Simulation summary

| Compound | Symmetry | Case | Functional | Remark | Result |
|---|---|---|---|---|---|
| tetragonal Ir5TiMg2Si2 | P4/mbm, No. 127 | - | r2SCAN | - | colour CIELAB (L*) 77; colour CIELAB (a*) -2; colour CIELAB (b*) 2; colour CIELAB (C*) 3 |
| monoclinic USr2Rb3O6 | C2/m, No. 12 | - | r²SCAN+U | - | mean on site force constant (Rb) 46 N/m; mean on site force constant (Sr) 126 N/m; mean on site force constant (U) 474 N/m; mean on site force constant (O) 113 N/m |
| SrGa2Te4(010) [Cccm]/Ba2NF(0001) [R-3m] | - | - | r²SCAN+rVV10 | - | work of separation 0.677 J/m²; shortest distance across 2.34 Å; interface dipole 0.214 eV |
| rhombohedral Ga5In2P3Sb4 | R3m, No. 160 | - | PBEsol | - | volume 26.4 Å³/atom |
| Ca2Pt4Zn3Ge | P-4m2 | - | r2SCAN | - | interband ε2 (3 eV) 8.4; interband ε2 (5 eV) 5.3 |
| hexagonal BaLiP | P63/mmc, No. 194 | - | r²SCAN with spin–orbit coupling | - | undoped conductivity over relaxation time (900 K) 0.0030 ×10¹⁸ per Ω m s |
| triclinic ReMn3O6 | P1, No. 1 | - | r²SCAN+U | - | density 6.75 g/cm³ |
| monoclinic C6H8Ag5N3O11S2 | C2/m, No. 12 | - | r²SCAN+rVV10 | - | nearest neighbours (Ag–N) 2.10 Å; nearest neighbours (Ag–O) 2.31 Å |
| hexagonal Al3CoSc3Si2 | P-62m, No. 189 | - | r2SCAN | - | field gradient Vzz (Si) -2.23 ×10²¹ V/m²; field gradient's asymmetry (Si) 0.00 |
| rhombohedral InGeTe3 | R-3, No. 148 | electrons as charge carriers | r²SCAN with spin–orbit coupling | The undoped crystal's own electrons and holes change the coefficient by 10 μV/K or more up to 10¹⁹ per cm³ at 900 K, and the second set's often at heavier doping and lower temperature too. Those values hang on the gap, and on giving electrons and holes the same relaxation time. r2SCAN usually makes a gap too narrow. HSE06 gives these bands a gap of 0.95 eV | highest power factor over relaxation time (300 K) 16 ×10¹⁰ W/(m K² s); highest power factor over relaxation time (600 K) 34 ×10¹⁰ W/(m K² s); highest power factor over relaxation time (900 K) 44 ×10¹⁰ W/(m K² s) |
| ZnIn2Te4(100) [I-4]/AlInP2(001) [P-4m2] [zincblende (100)] | - | - | r²SCAN+rVV10 | - | work of separation 0.394 J/m²; shortest distance across 2.49 Å; interface dipole 0.520 eV |
| tetragonal SrO2 | I4/mmm, No. 139 | +2% uniaxial strain along [100] | HSE06 | - | computed smallest direct gap 4.492 eV; energy relative to the unstrained cell 2.578 meV/atom; uniaxial stress, positive in tension 2.885 GPa |
| hexagonal SnAuLa(10-12) | P63mc, No. 186 | terminated by Au over Sn and 2 La | r2SCAN | - | work function 3.35 eV |
| orthorhombic AlGa2N2P | Imm2, No. 44 | +1.5% biaxial strain in the (100) plane | B1WC | - | computed band gap 0.83 eV |
| B1 SrO | - | H_{i} defect | r²SCAN with HSE06 band edges | - | transition level above valence band (+1/-1) 3.39 eV; transition level below conduction band (+1/-1) 1.41 eV |
| orthorhombic TmCsSiS4 | P212121, No. 19 | - | r²SCAN+rVV10 and r²SCAN | - | largest shear thickness coupling k2 0.0 %; largest clamped film e31f 0.04 C/m²; largest harvesting figure 0.02 GPa |